TcRuSrNaO6 (R3) / HSE06 hybrid DFT / calculated smallest direct band-gap energy Eg,dir: 1.29 eV
Si7C (P-43m) / HSE06 hybrid DFT / magnetization M: 0.00 μ_B/atom
Eu2HoTaO6 (P21/c) / r2SCAN shifted to the HSE06 gap / long-wavelength refractive index: 2.26 / ε_inf: 5.09 / n(589 nm): 2.77 / birefringence Δn at long wavelengths: 0.051 / refractive-index anisotropy at 589 nm: 0.224 / direct absorption onset at α = 1 μm⁻¹: 2.14 eV
AlRbC2O6 (R-3) / HSE06 hybrid DFT / calculated band gap: 6.71 eV
BaY2O4 (Pnma), Ba on Y's site, site 4c at 0.07 0.25 0.39 / r2SCAN with HSE06 band edges / ZPL of the conduction-band-to-defect transition (initial charge state 0): 3.76 eV / relaxation energy E_rel (electron capture, initial charge 0): 0.83 eV / mean energy of the phonons coupled to electron capture by a center of charge 0: 48 meV / lower-bound estimate of the Huang–Rhys parameter S for electron trapping in charge state 0: 17.2 / classical barrier for nonradiative electron capture in the 0 charge state: 2.60 eV / emission maximum assuming radiative electron capture by a center of charge 0: 2.94 eV
amorphous Si24.2Al16.8O30.1N28.9 / r2SCAN with HSE06's shift (remark: a learned potential made the glass) / calculated optical gap E_opt from Tauc extrapolation: 4.998 eV / n at 633 nm: 1.803
GaPdYCa (F-43m) / r2SCAN meta-GGA / wavelength of the reflectance dip: 630 nm / R at the reflectance dip: 27 %
MnO(100) (Fm-3m) with a Cu2CdGeTe4(001) (I-42m) overlayer / r2SCAN+rVV10 with HSE06 band edges / barrier height for holes going from Cu2CdGeTe4 to MnO: 0.950 eV / barrier height for electrons going from MnO to Cu2CdGeTe4: -1.53 eV
Zr7Sn2C6 (P-3m1) / r2SCAN meta-GGA / compression modulus: 169 GPa
Bi2CrZr6 (P-62m) / r2SCAN meta-GGA / Cr-site μ_spin magnitude (incl. SOC): 2.70 μ_B / net spin magnetisation including spin-orbit coupling: 2.88 μB per formula unit
PbClI (P3m1) / DFT-LDA (remark: without LO-TO splitting) / ω_max(Γ): 155 cm-1
CuLaCsTe3 (Cmcm), (100)-oriented surface / r2SCAN+rVV10 / electron work function: 4.34 eV
AuSCl5 (P21/c) / r2SCAN+rVV10 / formation energy per atom: -0.43 eV/atom
Mo2Zr2C3 (C2/m), spin-orbit: if heavy / anisotropic Eliashberg theory in r2SCAN / superconducting transition temperature from anisotropic Eliashberg theory in r2SCAN, including any correction for spin-orbit coupling: 2.0 K
RbOCN (Ima2) / HSE06 hybrid DFT / calculated band gap: 6.16 eV
BaEuAsI (R3m) / r2SCAN+rVV10 / magnetization M: 1.75 μ_B/atom
KHg(CN)2Cl·H2O (Pnma) / r2SCAN+rVV10 / Vzz at the K nucleus: -1.66 ×10²¹ V/m² / ηQ(K): 0.48 / modulus of the potassium nuclear quadrupole coupling e²Qq/h: 2.43 MHz / position of the highest-frequency peak in the potassium NQR spectrum: 1.26 MHz / Vzz at the O nucleus: -14.9 ×10²¹ V/m² / ηQ(O): 0.81
C8H4F3N (P2_1/c), Cl-on-F substitution (Cl_F), defect on 4e at 0.2, 0.61, 0.25, at the chemical potentials of the phases the host would decompose to / r2SCAN+rVV10 with HSE06 band edges / formation energy ΔEf with the Fermi level at the center of the bandgap: 0.81 eV
NiAsO3 (P1) / r2SCAN+U / compression modulus: 99 GPa
GaZn4Au3Ba2 (P-4m2) / r2SCAN meta-GGA / N_5d(EF) of Ba in states/(eV·Ba atom): 0.78 / N_5d(EF) of Au in states/(eV·Au atom): 0.056 / N_3d(EF) of Zn in states/(eV·Zn atom): 0.006 / N_4s(EF) of Ga in states/(eV·Ga atom): 0.044 / N_4p(EF) of Ga in states/(eV·Ga atom): 0.69
Mn2FeZnN (P4/mmm) / r2SCAN meta-GGA / magnetization M: 0.00 μ_B/atom
Cu4CaP2 (R-3m), +1% biaxial strain parallel to (0001), zero out-of-plane strain / r2SCAN meta-GGA / average nearest-neighbor distance: 2.435 angstrom / shortest center-to-vertex distance in the P coordination polyhedron: 2.336 angstrom / largest P–ligand distance in the first coordination shell: 2.350 angstrom
MoTe2(0001) (P6_3/mmc)/ZnAl2S4(111) (Fd-3m) / r2SCAN+rVV10 / work per unit area to separate the interface into two free surfaces: 0.65 J m-2 / shortest film–substrate distance: 2.87 angstrom / interfacial dipole energy: -0.79 eV
Al5As4Sb (R3m) / r2SCAN meta-GGA (remark: without LO-TO splitting) / ω_max(Γ): 387 cm-1
MgCoRuGe (F-43m) / r2SCAN meta-GGA / unscreened Drude plasma frequency ħω_p: 4.64 eV / lowest plasmon excitation energy: 19.68 eV / −ε′/ε″ (633 nm): 0.16 / opaque-surface solar absorptance α_sol: 44 % / visible transmittance T_vis at a film thickness of 10 nm: 28 % / average imaginary part of the interband relative permittivity (800–2500 nm): 24
Fe2PdAg (P4/mmm) / r2SCAN meta-GGA / D_calc: 9.62 g/cm³ / decomposition energy (negative if stable): -4 meV per atom / energy of cohesion: 4.15 eV/atom / DOS at the Fermi level: 0.46 per eV per atom
AgPtMgBa (R3m) / r2SCAN meta-GGA / Ba 5p PDOS per atom integrated over occupied states: 6.0 / band center ε_5p − EF of occupied Ba states: -13.84 eV / Pt 5d PDOS per atom integrated over occupied states: 9.5 / band center ε_5d − EF of occupied Pt states: -2.64 eV / Ag 4d PDOS per atom integrated over occupied states: 9.9 / band center ε_4d − EF of occupied Ag states: -5.13 eV
CsKSn2Sb2 (P3m1) / r2SCAN+rVV10 / energy above the ground-state hull: 0.0 meV per atom / energy of cohesion: 2.81 eV/atom / D_calc: 4.72 g/cm³ / formation enthalpy with spin-orbit coupling: -0.440 eV/atom
Y5SbS5 (C2/m) / r2SCAN+rVV10 / N_4d(EF) of Y in states/(eV·Y atom): 0.51 / N_5s(EF) of Sb in states/(eV·Sb atom): 0.003 / N_5p(EF) of Sb in states/(eV·Sb atom): 0.087 / N_3p(EF) of S in states/(eV·S atom): 0.051
BiSn2In6 (C2/c) / r2SCAN meta-GGA / Sn 5p PDOS per atom integrated over occupied states: 2.4 / band center ε_5p − EF of occupied Sn states: -2.77 eV / Bi 6s PDOS per atom integrated over occupied states: 1.7 / band center ε_6s − EF of occupied Bi states: -10.75 eV / Bi 6p PDOS per atom integrated over occupied states: 3.1 / band center ε_6p − EF of occupied Bi states: -2.65 eV
ordered MgTe0.25Se0.5S0.25 (P-4m2) / r2SCAN meta-GGA / mean atomic volume: 27.0 Å^3/atom
BeSiAsP (I2_12_12_1), vacancy on the P sublattice (V_P), growth conditions giving the lowest defect formation energy / r2SCAN with HSE06 band edges / formation energy in the +1 charge state with the Fermi level at the valence band maximum: 1.78 eV / formation energy in the 0 charge state with the Fermi level at the valence band maximum: 2.63 eV / formation energy in the -1 charge state with the Fermi level at the valence band maximum: 4.07 eV